When C9H6EuN3O7 (P-1, triclinic) is calculated with r²SCAN+rVV10, the band gap pressure coefficient is 26.7 meV/GPa, the theoretical volume deformation potential of the band gap a$_{V}$ is -0.56 eV, the theoretical direct band gap deformation potential ∂E$_{g}$,dir/∂ln V is -0.73 eV, the fractional change in magnetic moment per fractional change in volume is 0.09 and the bulk modulus under hydrostatic loading is 20.8 GPa.
We ran r²SCAN+rVV10 on SrSb2F12 (P-1) and found that its band gap pressure coefficient is -7.1 meV/GPa, its theoretical volume deformation potential of the band gap a$_{V}$ is 0.20 eV, its theoretical direct band gap deformation potential ∂E$_{g}$,dir/∂ln V is 0.33 eV and its bulk modulus under hydrostatic loading is 27.9 GPa.